- technetium mononitride in R3m: r2SCAN meta-GGA rigidity modulus 78 GPa, E-modulus 213 GPa
- Sr2Pt3O8 in C2/m: r2SCAN meta-GGA bulk modulus 137 GPa
- CoPd2Be3 in P4/mmm: r2SCAN meta-GGA rigidity modulus 107 GPa, E-modulus 272 GPa
- MoCrC in Pna21: r2SCAN meta-GGA unsigned degree of spin polarisation at EF 0.0 %
- NbReO6 in I4mm, gap: HSE06, wavelength: 589, thickness: 500: r2SCAN with independent particles and HSE06's gap, at long wavelengths independent-particle refractive index in the long-wavelength limit 2.49, IPA birefringence Δn(0) in the static limit 0.307
- CoAlSi in I4/mmm: r2SCAN meta-GGA mean atomic volume 13.7 Å³ per atom
- PuCoGa5 in P4/mmm: r2SCAN meta-GGA ρ 9.03 g/cm³, decomposition energy (negative if stable) -42 meV atom⁻¹, cohesive energy 3.59 eV/atom, Fermi-level density of states 0.48 per eV per atom
- CuGaI4 in P-42c: r2SCAN+rVV10 enthalpy of formation -0.45 eV/atom
- SrIr2 in Fd-3m: DFT (PBEsol) a 7.648 Å, ρ 14.02 g/cm³, mean distance to the closest neighbouring atom 2.859 Å [experiment: a = 7.684 Å (MgCu2 type)]
- RbAuTe in P6_3/mmc: r2SCAN meta-GGA enthalpy of formation -0.78 eV/atom
- antiperovskite Y3SnC: r2SCAN+rVV10 magnetization M 0.00 μ_B/atom
- TaRhSi in Pnma: r2SCAN meta-GGA bulk modulus 256 GPa
- NbO(PO4) in Cc: r2SCAN meta-GGA total (electronic + ionic) dielectric constant 12.2
- RbAuS in Cmcm: r2SCAN+rVV10 ρ 6.04 g/cm³, decomposition energy (negative if stable) -29 meV atom⁻¹, cohesive energy 3.43 eV/atom
- HfVNb2N4 in P-6m2: DFT (PBEsol) enthalpy of formation -1.37 eV/atom
- LaMg3 in Fm-3m: DFT-LDA (remark: doubtful) average Fermi velocity 5.162 10⁵ m/s
- TiRh in Cmmm: r2SCAN meta-GGA maximum local magnetic moment 0.73 μB, magnetization 0.00 T, unsigned degree of spin polarisation at EF 0.0 %, magnetic energy difference ΔE = E_other − EFM (lowest-energy other order) -4 meV per magnetic atom
- ZnO in P42/mnm, +2% uniaxial strain along [001]: DFT (PBE) (remark: doubtful) total (electronic + ionic) dielectric constant 10.5 [experiment: unstrained ZnO (wurtzite, P63mc): static permittivity 8.5 (averaged)]
- Zr2InH in I4/mcm: r2SCAN meta-GGA enthalpy of formation -0.49 eV/atom
- NaAlGa in P4/nmm, on the lattice of NaAlSi: DFT (PBEsol) (remark: doubtful) intrinsic resistivity at 300 K 24.5 μΩ·cm
- titanium diselenide in I4_1/amd: DFT (PBEsol) bulk modulus 51 GPa
- KHV2O6 in R3: mBJ computed lowest direct band-gap energy E_dir 3.118 eV
- Ba2Mo3As3 in P-6m2: r2SCAN+rVV10 magnetization M 0.00 μ_B/atom
- C49 hafnium disilicide(001), 3.6 Å film: DFT (PBE) density of states within about 0.2 eV of the Fermi energy 0.622 states/eV per atom
- BaGd2PtO5 in P4/mbm: HSE06 hybrid DFT computed Eg (direct) 4.04 eV
- niobium-doped WSe2 with a dopant concentration of 10^20.25 cm⁻³, grown at 600 °C and anion share 0.15: VASP (PBEsol with hybrid band edges) log₁₀ of the hole density in cm⁻³ 19.90, thermal ionisation energy of the acceptor 0.139 eV, chemical-potential supersaturation -0.0152 eV
- Zr4C3N in R-3m: DFT-LDA density of states within about 0.2 eV of the Fermi energy 0.165 states/eV per atom
- NiZn3 in Fm-3m: r2SCAN meta-GGA ρ 8.41 g/cm³, cohesive energy 2.40 eV/atom, Fermi-level density of states 0.31 per eV per atom
- Al2Si5P3 in I-4m2: r2SCAN meta-GGA enthalpy of formation -0.25 eV/atom
- zincblende tin carbide in F-43m: DFT (PBEsol) G_VRH 87.45 GPa, modulus of elasticity (Hill average) 215.7 GPa, C11 209.6 GPa, C12 97.33 GPa, C44 117.7 GPa
- Li4Fe3O8 in P4_332: r2SCAN+U mean atomic volume 9.3 Å³ per atom
- Ca2SrMgSi2 in P21/c, 2 + 2 superlattice: DFT (PBE) avg. distance from Mg to its 4 NNs 2.826 Å, avg. distance from Sr to its 4 NNs 3.169 Å